DFT results

| Compound | Symmetry | Theory | Spacing between the uppermost valence band and the next one of like spin [eV] |
|---|---|---|---|
| Gd2OSe2 | Pnma | r²SCAN | 0.13 |